{"formula": "ordered Ga0.5Al0.5As0.5P0.5", "sg": "R3m", "xc": "r2SCAN + spin-orbit coupling", "electrical conductivity per relaxation time σ/τ of the undoped material at 900 K [×10¹⁸ per Ω m s]": 0.00048}
{"formula": "2H-MoS2", "sg": "P63/mmc", "xc": "r2SCAN + spin-orbit coupling", "remark": "The undoped crystal's own electrons and holes change the coefficient by 10 μV/K or more up to 10¹⁸ per cm³ at 900 K, and the second set's often at heavier doping and lower temperature too. Those values hang on the gap, and on giving electrons and holes the same relaxation time. r2SCAN usually makes a gap too narrow. HSE06 gives these bands a gap of 1.46 eV", "electrical conductivity per relaxation time σ/τ of the undoped material at 600 K [×10¹⁸ per Ω m s]": 0.00049, "electrical conductivity per relaxation time σ/τ of the undoped material at 900 K [×10¹⁸ per Ω m s]": 0.024}
{"formula": "CaAu2O4", "sg": "I41/a", "xc": "r2SCAN + spin-orbit coupling", "electrical conductivity per relaxation time σ/τ of the undoped material at 900 K [×10¹⁸ per Ω m s]": 6.5e-05}
{"formula": "Zn4(P2S6)3", "sg": "C2/m", "xc": "r2SCAN + spin-orbit coupling", "electrical conductivity per relaxation time σ/τ of the undoped material at 900 K [×10¹⁸ per Ω m s]": 3e-05}
{"formula": "ordered GaSb0.125As0.875", "sg": "F-43m", "xc": "HSE06 + spin-orbit coupling", "electrical conductivity per relaxation time σ/τ of the undoped material at 600 K [×10¹⁸ per Ω m s]": 0.00092, "electrical conductivity per relaxation time σ/τ of the undoped material at 900 K [×10¹⁸ per Ω m s]": 0.024}
{"formula": "LaInPO", "sg": "R-3m", "xc": "r2SCAN + spin-orbit coupling", "undoped electrical conductivity over relaxation time along the a axis at 900 K [×10¹⁸ per Ω m s]": 9.9e-05, "undoped conductivity σ along lattice vector c divided by scattering time τ at 900 K [×10¹⁸ per Ω m s]": 7e-05}
{"formula": "Sn3TeSeS", "sg": "P21/m", "xc": "HSE06 + spin-orbit coupling", "largest principal value of the undoped σ/τ tensor at 300 K [×10¹⁸ per Ω m s]": 7.8e-05, "largest principal value of the undoped σ/τ tensor at 600 K [×10¹⁸ per Ω m s]": 0.037, "largest principal value of the undoped σ/τ tensor at 900 K [×10¹⁸ per Ω m s]": 0.36, "second-largest eigenvalue of the σ/τ tensor at zero doping and 300 K [×10¹⁸ per Ω m s]": 5.9e-05, "second-largest eigenvalue of the σ/τ tensor at zero doping and 600 K [×10¹⁸ per Ω m s]": 0.030, "second-largest eigenvalue of the σ/τ tensor at zero doping and 900 K [×10¹⁸ per Ω m s]": 0.30}
{"formula": "ordered Hg0.5Zn0.5S", "sg": "I-42d", "xc": "HSE06 + spin-orbit coupling", "electrical conductivity per relaxation time σ/τ of the undoped material at 900 K [×10¹⁸ per Ω m s]": 0.00025}
{"formula": "AgHgSbSe2", "sg": "P21/m", "xc": "HSE06 + spin-orbit coupling", "electrical conductivity per relaxation time σ/τ of the undoped material at 300 K [×10¹⁸ per Ω m s]": 0.0036, "electrical conductivity per relaxation time σ/τ of the undoped material at 600 K [×10¹⁸ per Ω m s]": 0.32, "electrical conductivity per relaxation time σ/τ of the undoped material at 900 K [×10¹⁸ per Ω m s]": 1.8}
{"formula": "ZrTi2Ni4As4", "sg": "Pm", "xc": "r2SCAN + spin-orbit coupling", "remark": "The undoped crystal's own electrons and holes change the coefficient by 10 μV/K or more up to 10²¹ per cm³ at 300 K, up to 10²¹ at 600 K and up to 10²¹ at 900 K, and the second set's often at heavier doping and lower temperature too. Those values, of which some even have their sign reversed, hang on the overlap, and on giving electrons and holes the same relaxation time. r2SCAN can close a real gap. HSE06 gives these bands no gap", "largest principal value of the undoped σ/τ tensor at 300 K [×10¹⁸ per Ω m s]": 26, "largest principal value of the undoped σ/τ tensor at 600 K [×10¹⁸ per Ω m s]": 33, "largest principal value of the undoped σ/τ tensor at 900 K [×10¹⁸ per Ω m s]": 40, "second-largest eigenvalue of the σ/τ tensor at zero doping and 300 K [×10¹⁸ per Ω m s]": 19, "second-largest eigenvalue of the σ/τ tensor at zero doping and 600 K [×10¹⁸ per Ω m s]": 21, "second-largest eigenvalue of the σ/τ tensor at zero doping and 900 K [×10¹⁸ per Ω m s]": 22}
{"formula": "Bi2Cu2O2SeS", "sg": "P4mm", "xc": "r2SCAN + spin-orbit coupling", "remark": "The undoped crystal's own electrons and holes change the coefficient by 10 μV/K or more up to 10¹⁸ per cm³ at 300 K, up to 10¹⁹ at 600 K and up to 10²⁰ at 900 K, and the second set's often at heavier doping and lower temperature too. Those values, of which some even have their sign reversed, hang on the gap, and on giving electrons and holes the same relaxation time. r2SCAN usually makes a gap too narrow. HSE06 gives these bands a gap of 0.82 eV", "electrical conductivity per relaxation time σ/τ of the undoped material at 300 K [×10¹⁸ per Ω m s]": 0.0060, "electrical conductivity per relaxation time σ/τ of the undoped material at 600 K [×10¹⁸ per Ω m s]": 0.37, "electrical conductivity per relaxation time σ/τ of the undoped material at 900 K [×10¹⁸ per Ω m s]": 1.8}
{"formula": "In2SnTe", "sg": "I-42d", "xc": "HSE06 + spin-orbit coupling", "undoped electrical conductivity over relaxation time along the a axis at 300 K [×10¹⁸ per Ω m s]": 0.028, "undoped electrical conductivity over relaxation time along the a axis at 600 K [×10¹⁸ per Ω m s]": 0.35, "undoped electrical conductivity over relaxation time along the a axis at 900 K [×10¹⁸ per Ω m s]": 0.98, "undoped conductivity σ along lattice vector c divided by scattering time τ at 300 K [×10¹⁸ per Ω m s]": 0.029, "undoped conductivity σ along lattice vector c divided by scattering time τ at 600 K [×10¹⁸ per Ω m s]": 0.37, "undoped conductivity σ along lattice vector c divided by scattering time τ at 900 K [×10¹⁸ per Ω m s]": 1.0}
{"formula": "Cd5ZnO6", "sg": "C2/m", "xc": "r2SCAN + spin-orbit coupling", "remark": "The undoped crystal's own electrons and holes change the coefficient by 10 μV/K or more up to 10¹⁹ per cm³ at 300 K, up to 10²⁰ at 600 K and up to 10²⁰ at 900 K, and the second set's often at heavier doping and lower temperature too. Those values, of which some even have their sign reversed, hang on the gap, and on giving electrons and holes the same relaxation time. r2SCAN usually makes a gap too narrow. HSE06 gives these bands a gap of 1.02 eV", "largest principal value of the undoped σ/τ tensor at 300 K [×10¹⁸ per Ω m s]": 0.10, "largest principal value of the undoped σ/τ tensor at 600 K [×10¹⁸ per Ω m s]": 1.6, "largest principal value of the undoped σ/τ tensor at 900 K [×10¹⁸ per Ω m s]": 4.4, "second-largest eigenvalue of the σ/τ tensor at zero doping and 300 K [×10¹⁸ per Ω m s]": 0.095, "second-largest eigenvalue of the σ/τ tensor at zero doping and 600 K [×10¹⁸ per Ω m s]": 1.5, "second-largest eigenvalue of the σ/τ tensor at zero doping and 900 K [×10¹⁸ per Ω m s]": 4.3}
{"formula": "NbO2", "sg": "C2/m", "xc": "HSE06 + spin-orbit coupling", "electrical conductivity per relaxation time σ/τ of the undoped material at 300 K [×10¹⁸ per Ω m s]": 0.0058, "electrical conductivity per relaxation time σ/τ of the undoped material at 600 K [×10¹⁸ per Ω m s]": 0.37, "electrical conductivity per relaxation time σ/τ of the undoped material at 900 K [×10¹⁸ per Ω m s]": 1.7}
{"formula": "orthorhombic Cu3AsS4", "xc": "r2SCAN + spin-orbit coupling", "remark": "The undoped crystal's own electrons and holes change the coefficient by 10 μV/K or more up to 10¹⁸ per cm³ at 300 K, up to 10²⁰ at 600 K and up to 10²⁰ at 900 K, and the second set's often at heavier doping and lower temperature too. Those values, of which some even have their sign reversed, hang on the gap, and on giving electrons and holes the same relaxation time. r2SCAN usually makes a gap too narrow. HSE06 gives these bands a gap of 0.94 eV", "electrical conductivity per relaxation time σ/τ of the undoped material at 300 K [×10¹⁸ per Ω m s]": 0.052, "electrical conductivity per relaxation time σ/τ of the undoped material at 600 K [×10¹⁸ per Ω m s]": 0.69, "electrical conductivity per relaxation time σ/τ of the undoped material at 900 K [×10¹⁸ per Ω m s]": 2.5}
{"formula": "InP3", "sg": "R-3m", "xc": "r2SCAN + spin-orbit coupling", "remark": "The undoped crystal's own electrons and holes change the coefficient by 10 μV/K or more up to 10²¹ per cm³ at 300 K, up to 10²¹ at 600 K and up to 10²¹ at 900 K, and the second set's often at heavier doping and lower temperature too. Those values hang on the overlap, and on giving electrons and holes the same relaxation time. r2SCAN can close a real gap. HSE06 gives these bands no gap", "undoped electrical conductivity over relaxation time along the a axis at 300 K [×10¹⁸ per Ω m s]": 60, "undoped electrical conductivity over relaxation time along the a axis at 600 K [×10¹⁸ per Ω m s]": 64, "undoped electrical conductivity over relaxation time along the a axis at 900 K [×10¹⁸ per Ω m s]": 68, "undoped conductivity σ along lattice vector c divided by scattering time τ at 300 K [×10¹⁸ per Ω m s]": 63, "undoped conductivity σ along lattice vector c divided by scattering time τ at 600 K [×10¹⁸ per Ω m s]": 64, "undoped conductivity σ along lattice vector c divided by scattering time τ at 900 K [×10¹⁸ per Ω m s]": 66}
{"formula": "Bi3AsTe6", "sg": "R3m", "xc": "r2SCAN + spin-orbit coupling", "remark": "The undoped crystal's own electrons and holes change the coefficient by 10 μV/K or more up to 10¹⁹ per cm³ at 300 K, up to 10²⁰ at 600 K and up to 10²⁰ at 900 K, and the second set's often at heavier doping and lower temperature too. Those values, of which some even have their sign reversed, hang on the gap, and on giving electrons and holes the same relaxation time. r2SCAN usually makes a gap too narrow. HSE06 gives these bands a gap of 0.07 eV", "electrical conductivity per relaxation time σ/τ of the undoped material at 300 K [×10¹⁸ per Ω m s]": 0.71, "electrical conductivity per relaxation time σ/τ of the undoped material at 600 K [×10¹⁸ per Ω m s]": 2.9, "electrical conductivity per relaxation time σ/τ of the undoped material at 900 K [×10¹⁸ per Ω m s]": 5.9}
{"formula": "orthorhombic RuB2", "xc": "r2SCAN + spin-orbit coupling", "remark": "The undoped crystal's own electrons and holes change the coefficient by 10 μV/K or more up to 10²¹ per cm³ at 300 K, up to 10²¹ at 600 K and up to 10²¹ at 900 K, and the second set's often at heavier doping and lower temperature too. Those values, of which some even have their sign reversed, hang on the overlap, and on giving electrons and holes the same relaxation time. r2SCAN can close a real gap. HSE06 gives these bands no gap", "undoped electrical conductivity over relaxation time along the a axis at 300 K [×10¹⁸ per Ω m s]": 210, "undoped electrical conductivity over relaxation time along the a axis at 600 K [×10¹⁸ per Ω m s]": 220, "undoped electrical conductivity over relaxation time along the a axis at 900 K [×10¹⁸ per Ω m s]": 220, "intrinsic b-axis conductivity normalised by the relaxation time τ at 300 K [×10¹⁸ per Ω m s]": 370, "intrinsic b-axis conductivity normalised by the relaxation time τ at 600 K [×10¹⁸ per Ω m s]": 370, "intrinsic b-axis conductivity normalised by the relaxation time τ at 900 K [×10¹⁸ per Ω m s]": 370}
{"formula": "ordered Sn0.5Ge0.5S", "sg": "Pmc21", "xc": "r2SCAN + spin-orbit coupling", "remark": "The undoped crystal's own electrons and holes change the coefficient by 10 μV/K or more up to 10¹⁸ per cm³ at 900 K, and the second set's often at heavier doping and lower temperature too. Those values hang on the gap, and on giving electrons and holes the same relaxation time. r2SCAN usually makes a gap too narrow. HSE06 gives these bands a gap of 1.28 eV", "electrical conductivity per relaxation time σ/τ of the undoped material at 600 K [×10¹⁸ per Ω m s]": 0.00017, "electrical conductivity per relaxation time σ/τ of the undoped material at 900 K [×10¹⁸ per Ω m s]": 0.011}
{"formula": "Ba2Ge", "sg": "Pnma", "xc": "HSE06 + spin-orbit coupling", "electrical conductivity per relaxation time σ/τ of the undoped material at 300 K [×10¹⁸ per Ω m s]": 0.0019, "electrical conductivity per relaxation time σ/τ of the undoped material at 600 K [×10¹⁸ per Ω m s]": 0.12, "electrical conductivity per relaxation time σ/τ of the undoped material at 900 K [×10¹⁸ per Ω m s]": 0.64}
{"formula": "AlSnSe", "sg": "R-3m", "xc": "HSE06 + spin-orbit coupling", "undoped electrical conductivity over relaxation time along the a axis at 300 K [×10¹⁸ per Ω m s]": 51, "undoped electrical conductivity over relaxation time along the a axis at 600 K [×10¹⁸ per Ω m s]": 68, "undoped electrical conductivity over relaxation time along the a axis at 900 K [×10¹⁸ per Ω m s]": 80, "undoped conductivity σ along lattice vector c divided by scattering time τ at 300 K [×10¹⁸ per Ω m s]": 8.7, "undoped conductivity σ along lattice vector c divided by scattering time τ at 600 K [×10¹⁸ per Ω m s]": 9.6, "undoped conductivity σ along lattice vector c divided by scattering time τ at 900 K [×10¹⁸ per Ω m s]": 10}
{"formula": "Sr2AuP", "sg": "P21/m", "xc": "r2SCAN + spin-orbit coupling", "remark": "The undoped crystal's own electrons and holes change the coefficient by 10 μV/K or more up to 10¹⁹ per cm³ at 900 K, and the second set's often at heavier doping and lower temperature too. Those values hang on the gap, and on giving electrons and holes the same relaxation time. r2SCAN usually makes a gap too narrow. HSE06 gives these bands a gap of 1.18 eV", "largest principal value of the undoped σ/τ tensor at 600 K [×10¹⁸ per Ω m s]": 0.0017, "largest principal value of the undoped σ/τ tensor at 900 K [×10¹⁸ per Ω m s]": 0.072, "second-largest eigenvalue of the σ/τ tensor at zero doping and 600 K [×10¹⁸ per Ω m s]": 0.00039, "second-largest eigenvalue of the σ/τ tensor at zero doping and 900 K [×10¹⁸ per Ω m s]": 0.019, "undoped electrical conductivity normalised by relaxation time τ (third principal axis, 600 K) [×10¹⁸ per Ω m s]": 0.00030, "undoped electrical conductivity normalised by relaxation time τ (third principal axis, 900 K) [×10¹⁸ per Ω m s]": 0.014}
{"formula": "Sr2Pb", "sg": "Pnma", "xc": "r2SCAN + spin-orbit coupling", "remark": "The undoped crystal's own electrons and holes change the coefficient by 10 μV/K or more up to 10¹⁹ per cm³ at 600 K and up to 10²⁰ at 900 K, and the second set's often at heavier doping and lower temperature too. Those values, of which some even have their sign reversed, hang on the gap, and on giving electrons and holes the same relaxation time. r2SCAN usually makes a gap too narrow. HSE06 gives these bands a gap of 0.12 eV", "undoped electrical conductivity over relaxation time along the a axis at 600 K [×10¹⁸ per Ω m s]": 0.27, "undoped electrical conductivity over relaxation time along the a axis at 900 K [×10¹⁸ per Ω m s]": 1.2, "intrinsic b-axis conductivity normalised by the relaxation time τ at 300 K [×10¹⁸ per Ω m s]": 0.0045, "intrinsic b-axis conductivity normalised by the relaxation time τ at 600 K [×10¹⁸ per Ω m s]": 0.27, "intrinsic b-axis conductivity normalised by the relaxation time τ at 900 K [×10¹⁸ per Ω m s]": 1.5}
{"formula": "CuGa3As2Te2", "sg": "P-4m2", "xc": "HSE06 + spin-orbit coupling", "electrical conductivity per relaxation time σ/τ of the undoped material at 600 K [×10¹⁸ per Ω m s]": 0.0012, "electrical conductivity per relaxation time σ/τ of the undoped material at 900 K [×10¹⁸ per Ω m s]": 0.037}
{"formula": "Zn3In2Te6", "sg": "R3", "xc": "r2SCAN + spin-orbit coupling", "remark": "The undoped crystal's own electrons and holes change the coefficient by 10 μV/K or more up to 10¹⁸ per cm³ at 900 K, and the second set's often at heavier doping and lower temperature too. Those values hang on the gap, and on giving electrons and holes the same relaxation time. r2SCAN usually makes a gap too narrow. HSE06 gives these bands a gap of 1.25 eV", "undoped electrical conductivity over relaxation time along the a axis at 600 K [×10¹⁸ per Ω m s]": 0.00031, "undoped electrical conductivity over relaxation time along the a axis at 900 K [×10¹⁸ per Ω m s]": 0.013, "undoped conductivity σ along lattice vector c divided by scattering time τ at 600 K [×10¹⁸ per Ω m s]": 0.00020, "undoped conductivity σ along lattice vector c divided by scattering time τ at 900 K [×10¹⁸ per Ω m s]": 0.0080}
{"formula": "2H-WTe2", "xc": "r2SCAN + spin-orbit coupling", "remark": "The undoped crystal's own electrons and holes change the coefficient by 10 μV/K or more up to 10¹⁹ per cm³ at 900 K, and the second set's often at heavier doping and lower temperature too. Those values hang on the gap, and on giving electrons and holes the same relaxation time. r2SCAN usually makes a gap too narrow. HSE06 gives these bands a gap of 0.98 eV", "undoped electrical conductivity over relaxation time along the a axis at 600 K [×10¹⁸ per Ω m s]": 0.0077, "undoped electrical conductivity over relaxation time along the a axis at 900 K [×10¹⁸ per Ω m s]": 0.18, "undoped conductivity σ along lattice vector c divided by scattering time τ at 600 K [×10¹⁸ per Ω m s]": 0.0025, "undoped conductivity σ along lattice vector c divided by scattering time τ at 900 K [×10¹⁸ per Ω m s]": 0.054}
{"formula": "Tl2PtCl6", "sg": "Fm-3m", "xc": "r2SCAN + spin-orbit coupling", "electrical conductivity per relaxation time σ/τ of the undoped material at 900 K [×10¹⁸ per Ω m s]": 0.00086}
{"formula": "BiAuSeS", "sg": "R3m", "xc": "r2SCAN + spin-orbit coupling", "remark": "The undoped crystal's own electrons and holes change the coefficient by 10 μV/K or more up to 10¹⁹ per cm³ at 600 K and up to 10²⁰ at 900 K, and the second set's often at heavier doping and lower temperature too. Those values, of which some even have their sign reversed, hang on the gap, and on giving electrons and holes the same relaxation time. r2SCAN usually makes a gap too narrow. HSE06 gives these bands a gap of 0.71 eV", "undoped electrical conductivity over relaxation time along the a axis at 300 K [×10¹⁸ per Ω m s]": 0.0023, "undoped electrical conductivity over relaxation time along the a axis at 600 K [×10¹⁸ per Ω m s]": 0.27, "undoped electrical conductivity over relaxation time along the a axis at 900 K [×10¹⁸ per Ω m s]": 1.6, "undoped conductivity σ along lattice vector c divided by scattering time τ at 300 K [×10¹⁸ per Ω m s]": 0.0013, "undoped conductivity σ along lattice vector c divided by scattering time τ at 600 K [×10¹⁸ per Ω m s]": 0.16, "undoped conductivity σ along lattice vector c divided by scattering time τ at 900 K [×10¹⁸ per Ω m s]": 0.98}
{"formula": "BaLaCuTeS2", "sg": "Cmcm", "xc": "HSE06 + spin-orbit coupling", "undoped electrical conductivity over relaxation time along the a axis at 900 K [×10¹⁸ per Ω m s]": 0.00064, "intrinsic b-axis conductivity normalised by the relaxation time τ at 900 K [×10¹⁸ per Ω m s]": 8.9e-05, "undoped conductivity σ along lattice vector c divided by scattering time τ at 900 K [×10¹⁸ per Ω m s]": 0.00020}
{"formula": "BaPd(PO4)2", "sg": "C2/m", "xc": "r2SCAN + spin-orbit coupling", "remark": "The undoped crystal's own electrons and holes change the coefficient by 10 μV/K or more up to 10¹⁸ per cm³ at 900 K, and the second set's often at heavier doping and lower temperature too. Those values hang on the gap, and on giving electrons and holes the same relaxation time. r2SCAN usually makes a gap too narrow. HSE06 gives these bands a gap of 2.62 eV", "electrical conductivity per relaxation time σ/τ of the undoped material at 600 K [×10¹⁸ per Ω m s]": 5.1e-05, "electrical conductivity per relaxation time σ/τ of the undoped material at 900 K [×10¹⁸ per Ω m s]": 0.0050}
{"formula": "PtSe2", "sg": "R-3m", "xc": "r2SCAN + spin-orbit coupling", "remark": "The undoped crystal's own electrons and holes change the coefficient by 10 μV/K or more up to 10¹⁹ per cm³ at 300 K, up to 10²⁰ at 600 K and up to 10²⁰ at 900 K, and the second set's often at heavier doping and lower temperature too. Those values, of which some even have their sign reversed, hang on the gap, and on giving electrons and holes the same relaxation time. r2SCAN usually makes a gap too narrow. HSE06 gives these bands a gap of 0.46 eV", "electrical conductivity per relaxation time σ/τ of the undoped material at 300 K [×10¹⁸ per Ω m s]": 0.12, "electrical conductivity per relaxation time σ/τ of the undoped material at 600 K [×10¹⁸ per Ω m s]": 2.2, "electrical conductivity per relaxation time σ/τ of the undoped material at 900 K [×10¹⁸ per Ω m s]": 7.0}
{"formula": "Pt5InP", "sg": "P4/mmm", "xc": "HSE06 + spin-orbit coupling", "electrical conductivity per relaxation time σ/τ of the undoped material at 300 K [×10¹⁸ per Ω m s]": 230, "electrical conductivity per relaxation time σ/τ of the undoped material at 600 K [×10¹⁸ per Ω m s]": 230, "electrical conductivity per relaxation time σ/τ of the undoped material at 900 K [×10¹⁸ per Ω m s]": 240}